Simulation summary

LiNbO3-type zinc metatitanate, Ti self-interstitial, under the most favorable growth conditions for the defect
functional: r2SCAN with HSE06 band edges
remark: further charges may be stable
defect formation energy at the valence band maximum (q = +3): -6.88 eV
defect formation energy at the valence band maximum (q = +2): -3.56 eV

MgZnSe2 (space group I-42d), interstitial Mg, in the growth that favours it most
functional: r2SCAN+rVV10 with HSE06 band edges
defect formation energy at the valence band maximum (q = +2): -1.47 eV
defect formation energy at the valence band maximum (q = -2): 10.10 eV

Zn2TeSe (space group P-4m2), Te on Zn's site, in the growth that favours it most
functional: r2SCAN+rVV10 with HSE06 band edges
defect formation energy at the valence band maximum (q = +2): 1.27 eV
defect formation energy at the valence band maximum (q = +1): 1.42 eV
defect formation energy at the valence band maximum (q = 0): 1.98 eV
defect formation energy at the valence band maximum (q = -1): 3.44 eV
defect formation energy at the valence band maximum (q = -2): 5.00 eV

AgZn3GaS5 (space group P1), Ag on Zn's site, site 1a at 0.01 0.79 0.41, in the growth that favours it most
functional: r2SCAN with HSE06 band edges
remark: further charges may be stable
defect formation energy at the valence band maximum (q = 0): 0.76 eV
defect formation energy at the valence band maximum (q = -1): 1.43 eV

tristrontium tungstate (space group P2$_1$/c), O vacancy defect, crystallographic site 4e at (0.39, 0.05, 0.28), synthesis conditions most favoring the defect
functional: r2SCAN with HSE06 band edges
remark: further charges may be stable; From another starting structure this defect rearranged the whole cell, so a lower form exists, its energies are upper limits, and its levels may be wrong
defect formation energy at the valence band maximum (q = +2): -5.25 eV
defect formation energy at the valence band maximum (q = +1): -1.74 eV
defect formation energy at the valence band maximum (q = 0): 2.36 eV

KH$_4$F$_5$ (space group I4$_1$/a), Li in an interstitial position, under the most favorable growth conditions for the defect
functional: r2SCAN with HSE06 band edges
remark: further charges may be stable
defect formation energy at the valence band maximum (q = +1): -4.03 eV

arsenopyrite-type RuSbTe, Te vacancy defect, under the most favorable growth conditions for the defect
functional: r2SCAN with HSE06 band edges
remark: further charges may be stable
defect formation energy at the valence band maximum (q = +2): 2.74 eV
defect formation energy at the valence band maximum (q = +1): 2.77 eV
defect formation energy at the valence band maximum (q = 0): 3.12 eV
defect formation energy at the valence band maximum (q = -2): 4.50 eV

MoMg$_3$N$_4$ (space group Pmn2$_1$), Mo vacancy defect, chemical potential limit: equilibrium with host decomposition phases
functional: r2SCAN with HSE06 band edges
remark: further charges may be stable
defect formation energy at the valence band maximum (q = -2): 14.52 eV
defect formation energy at the valence band maximum (q = -3): 18.96 eV
defect formation energy at the valence band maximum (q = -4): 23.04 eV
defect formation energy at the valence band maximum (q = -5): 27.73 eV

lanthanum selenite (space group Pnma), Li in an interstitial position, under the most favorable growth conditions for the defect
functional: r2SCAN with HSE06 band edges
remark: further charges may be stable
defect formation energy at the valence band maximum (q = +1): -2.13 eV

dysprosia (space group Ia$\bar{3}$), B-for-O substitution, under the most favorable growth conditions for the defect
functional: r2SCAN with HSE06 band edges
remark: further charges may be stable
defect formation energy at the valence band maximum (q = -3): 18.70 eV

Hf$_2$N$_2$S (space group Immm), N vacancy defect, under the most favorable growth conditions for the defect
functional: r2SCAN with HSE06 band edges
defect formation energy at the valence band maximum (q = -3): 11.18 eV

trigonal CsTa3O12Se2 (space group P-3m1), Cl incorporated on the O sublattice (Cl_O), Wyckoff 6i, x = 0.49, y = 0.51, z = 0.82, growth conditions giving the defect its lowest formation energy
functional: r2SCAN with HSE06 band edges
defect formation energy at the valence band maximum (q = +1): -1.22 eV
defect formation energy at the valence band maximum (q = 0): 1.97 eV
defect formation energy at the valence band maximum (q = -1): 5.14 eV

wurtzite gallium phosphide (space group P6$_3$mc), P vacancy defect, under the most favorable growth conditions for the defect
functional: r2SCAN with HSE06 band edges
remark: further charges may be stable
defect formation energy at the valence band maximum (q = +3): 1.93 eV
defect formation energy at the valence band maximum (q = +2): 1.95 eV
defect formation energy at the valence band maximum (q = +1): 1.87 eV
defect formation energy at the valence band maximum (q = 0): 2.94 eV
defect formation energy at the valence band maximum (q = -1): 3.94 eV
defect formation energy at the valence band maximum (q = -2): 5.67 eV

CuLi$_2$NaBr$_4$ (space group I$\bar{4}$2m), Na-on-Cu antisite defect, chemical potential limit: equilibrium with host decomposition phases
functional: r2SCAN+rVV10 with HSE06 band edges
defect formation energy at the valence band maximum (q = 0): 0.23 eV

chalcostibite copper antimony disulfide, Cu vacancy defect, under the most favorable growth conditions for the defect
functional: r2SCAN+rVV10 with HSE06 band edges
remark: further charges may be stable
defect formation energy at the valence band maximum (q = -1): 0.99 eV

HfBa$_2$Se$_2$S$_2$ (space group I4/mmm), F-for-Se substitution, under the most favorable growth conditions for the defect
functional: r2SCAN+rVV10 with HSE06 band edges
defect formation energy at the valence band maximum (q = +1): -0.98 eV
defect formation energy at the valence band maximum (q = 0): 0.41 eV

PbC12N4H10Br2 (space group P-1), P on N's site, site 2i at 0.49 0.56 0.47, in equilibrium with the phases into which the crystal would decompose
functional: r2SCAN+rVV10 with HSE06 band edges
defect formation energy at the valence band maximum (q = 0): 1.38 eV
defect formation energy at the valence band maximum (q = -1): 3.96 eV

InCuGeSe$_4$ (space group I$\bar{4}$), In-on-Cu antisite defect, under the most favorable growth conditions for the defect
functional: r2SCAN+rVV10 with HSE06 band edges
remark: further charges may be stable
defect formation energy at the valence band maximum (q = +2): -0.36 eV
defect formation energy at the valence band maximum (q = +1): 0.86 eV
defect formation energy at the valence band maximum (q = 0): 1.87 eV

ZrSr$_2$O$_4$ (space group Pbam), Sr vacancy defect, under the most favorable growth conditions for the defect
functional: r2SCAN with HSE06 band edges
defect formation energy at the valence band maximum (q = +4): 1.61 eV
defect formation energy at the valence band maximum (q = +2): 2.18 eV
defect formation energy at the valence band maximum (q = +1): 2.93 eV
defect formation energy at the valence band maximum (q = -1): 4.69 eV
defect formation energy at the valence band maximum (q = -2): 5.85 eV

CuBSeS (space group Cc), F-for-S substitution, under the most favorable growth conditions for the defect
functional: r2SCAN with HSE06 band edges
remark: further charges may be stable
defect formation energy at the valence band maximum (q = +1): 1.20 eV
defect formation energy at the valence band maximum (q = 0): 2.77 eV
defect formation energy at the valence band maximum (q = -1): 4.05 eV

hafnium silicate (space group I4$_1$/amd), C in an interstitial position, under the most favorable growth conditions for the defect
functional: r2SCAN with HSE06 band edges
remark: further charges may be stable
defect formation energy at the valence band maximum (q = +1): 3.99 eV
defect formation energy at the valence band maximum (q = 0): 6.99 eV
defect formation energy at the valence band maximum (q = -1): 11.05 eV
defect formation energy at the valence band maximum (q = -2): 15.72 eV

Bi2O2(SeO4) (space group Ccce), interstitial O, in equilibrium with the phases into which the crystal would decompose
functional: r2SCAN with HSE06 band edges
remark: further charges may be stable
defect formation energy at the valence band maximum (q = 0): 1.68 eV
defect formation energy at the valence band maximum (q = -1): 4.06 eV
defect formation energy at the valence band maximum (q = -2): 5.57 eV

yttrium scandate (space group Ibca), Y vacancy defect, 8d site (0.25, 0.03, 0), growth conditions most favorable to the defect
functional: r2SCAN with HSE06 band edges
remark: further charges may be stable
defect formation energy at the valence band maximum (q = +2): 3.27 eV
defect formation energy at the valence band maximum (q = +1): 4.23 eV
defect formation energy at the valence band maximum (q = 0): 5.23 eV
defect formation energy at the valence band maximum (q = -1): 6.92 eV
defect formation energy at the valence band maximum (q = -2): 8.60 eV
defect formation energy at the valence band maximum (q = -3): 10.56 eV

Mg$_3$Si$_6$P$_8$ (space group P4$_3$32), Ge-for-P substitution, 8c site (0.35, 0.35, 0.35), most favorable growth conditions for this defect
functional: r2SCAN with HSE06 band edges
defect formation energy at the valence band maximum (q = +1): 1.40 eV
defect formation energy at the valence band maximum (q = 0): 1.58 eV
defect formation energy at the valence band maximum (q = -1): 2.26 eV

K$_2$GeSe$_3$ (space group P$\bar{1}$), N-for-Se substitution, Wyckoff position 2i (0.28, 0.96, 0.47), at the chemical potential limit that most favours the defect
functional: r2SCAN+rVV10 with HSE06 band edges
defect formation energy at the valence band maximum (q = 0): 2.93 eV
defect formation energy at the valence band maximum (q = -1): 4.07 eV

xenotime yttrium phosphate, Hf-for-Y substitution, under the most favorable growth conditions for the defect
functional: r2SCAN with HSE06 band edges
defect formation energy at the valence band maximum (q = +1): -3.56 eV
defect formation energy at the valence band maximum (q = 0): 2.39 eV
defect formation energy at the valence band maximum (q = -1): 9.81 eV

Cu2CdSnTe3S (space group Cm), Cu vacancy, in the growth that favours it most
functional: r2SCAN+rVV10 with HSE06 band edges
defect formation energy at the valence band maximum (q = 0): 0.57 eV
defect formation energy at the valence band maximum (q = -1): 0.60 eV

ordered SnTe$_{0.5}$S$_{1.5}$ (space group C2/m), Mn-for-Sn substitution, Wyckoff position 4i (0.25, 0, 0.5), at the chemical potential limit that most favours the defect
functional: r2SCAN+rVV10 with HSE06 band edges
defect formation energy at the valence band maximum (q = -1): 1.41 eV

rock-salt lead selenide (space group Fm$\bar{3}$m), Li-for-Pb substitution, under the most favorable growth conditions for the defect
functional: r2SCAN+rVV10 with HSE06 band edges
defect formation energy at the valence band maximum (q = 0): 0.17 eV
defect formation energy at the valence band maximum (q = -1): 0.17 eV

beta-indium monoselenide, As-for-Se substitution, under the most favorable growth conditions for the defect
functional: r2SCAN+rVV10 with HSE06 band edges
defect formation energy at the valence band maximum (q = 0): 1.38 eV
defect formation energy at the valence band maximum (q = -1): 1.42 eV

aluminium vanadate (space group P$\bar{1}$), O vacancy defect, Wyckoff position 2i (0.16, 0.37, 0.67), at the chemical potential limit that most favours the defect
functional: r2SCAN with HSE06 band edges
remark: further charges may be stable
defect formation energy at the valence band maximum (q = +2): -1.69 eV
defect formation energy at the valence band maximum (q = +1): 0.41 eV
defect formation energy at the valence band maximum (q = 0): 3.96 eV

two-layer pseudowollastonite (calcium metasilicate), Cl-for-O substitution, 8f position, fractional coordinates 0.23, 0.4, 0.39, synthesis conditions most favouring the defect
functional: r2SCAN with HSE06 band edges
defect formation energy at the valence band maximum (q = +1): -1.74 eV
defect formation energy at the valence band maximum (q = 0): 3.42 eV
defect formation energy at the valence band maximum (q = -1): 7.56 eV